DFT results

tetragonal Fe$_2$CoAlC in P4/mmm, #123, external pressure of 3 GPa by r2SCAN -> DOS within ~0.2 eV of E$_F$ 0.527 states/eV per atom, spin polarization ratio near the Fermi energy -38.60 %, largest single-site spin moment (m$_{max}$) 2.081 μB
orthorhombic Ga$_2$CrSbO$_8$ in Cmmm, #65 by r2SCAN+U -> electron effective mass m$_e$* along the b direction 2.2 m_e, conduction-band effective mass along a 3.3 m_e, electron effective mass along [001] 15 m_e
Rh$_2$P (110)/Ag$_2$SiO$_3$ (001) interface by r2SCAN+rVV10 with HSE06 band edges (remark: this method failed a lab check: a barrier's change between two metals on one substrate) -> n-SBH 1.17 eV, p-SBH 0.85 eV
trigonal HfSn$_2$S$_6$ in P$\bar{3}$1m, #162, ultrathin sheet, layer count 1 by HSE06+D3 -> cleavage energy 0.21 J m-2
Li3YSc2S3Te3 in P31m by HSE06 -> lattice parameter along the a axis 7.042 angstrom, unit-cell parameter c 6.890 angstrom, crystallographic density D$_x$ 3.809 g/cm^3, mean nearest-neighbour distance 2.530 angstrom, minimum distance from S to its nearest neighbors 2.382 angstrom, maximum first-shell bond length around sulfur 2.722 angstrom
rhombohedral Ti$_5$C$_4$O in R$\bar{3}$m, #166 by r2SCAN -> ε$_2$^inter(0.5 eV) 37, ε$_2$^inter(0.75 eV) 17, ε$_2$^inter(1 eV) 13, ε$_2$^inter(1.25 eV) 11, ε$_2$^inter(1.5 eV) 7.9, ε$_2$^inter(2 eV) 10
CaGe2O5 in P-1, at 300 K by r2SCAN -> lattice thermal conductivity 7.5 W/m·K, k$_L$ (no isotope scattering) 7.6 W/m·K, lattice thermal conductivity of a polycrystal with 100 nm grains 5.3 W/m·K, thermal diffusivity due to phonons 2.8 mm²/s, isochoric heat capacity per unit volume 2.65 MJ/(m³ K), specific-heat-weighted anharmonic phonon linewidth in percent of frequency 1.7
tetragonal AuPt$_2$Zn in I$\bar{4}$m2, #119 by r2SCAN -> cell volume per atom 15.4 Å³/atom
BaPtZn3 in Pm-3m by r2SCAN -> modulus of rigidity (G) 29.0 GPa, Young's modulus 76.7 GPa, Poisson coefficient 0.32, crystallographic density D$_x$ 7.52 g/cm^3, incompressibility K 71.4 GPa, universal anisotropy 8.7
orthorhombic Mg$_2$IrP in Amm2, #38 by r2SCAN -> modulus of rigidity (G) 31.6 GPa, Young's modulus 84.8 GPa, Poisson coefficient 0.34, crystallographic density D$_x$ 6.51 g/cm^3, incompressibility K 87.9 GPa, universal anisotropy 1.2
β-silicon nitride in P6$_3$/m, #176, Si vacancy defect adjacent to C substituting for Si by PBE0 (remark: the host may rearrange around C_Si–v_Si(-1); C_Si–v_Si can rearrange into a lower defect; v_Si can rearrange into a lower defect) -> complex binding energy for C$_{\mathrm{Si}}$ (q = 0) + Vac$_{\mathrm{Si}}$ (q = -1) → (C$_{\mathrm{Si}}$–Vac$_{\mathrm{Si}}$) (q = -1) (> 0 is attractive) 2.00 eV
VTc (110)/Ti$_3$B$_4$ (001) stack by r2SCAN+rVV10 -> work of separation W$_{sep}$ 3.98 J m-2, shortest nearest-neighbor distance across the interface 2.45 angstrom, contact potential difference 0.876 eV